{"compound": "4H-Ge", "space_group": "P63/mmc", "method": "optB88-vdW", "conventional cell volume (8 atoms) [Å³]": 194.3}
{"compound": "CdHg2S3", "space_group": "Cc, no. 9", "method": "DFT (PBEsol)", "conventional cell volume (Z = 4) [Å³]": 603.3, "volume per atom [Å³]": 25.14}
{"compound": "MoP (molybdenum phosphide)", "space_group": "Fm-3m, no. 225", "method": "r2SCAN meta-GGA", "conventional cell volume [Å³]": 120.5, "number of formula units Z": 4, "volume per atom [Å³]": 15.06}
{"compound": "SbAsO2F2", "space_group": "P1", "method": "rVV10", "conventional cell volume [Å³]": 100.7, "number of formula units Z": 1}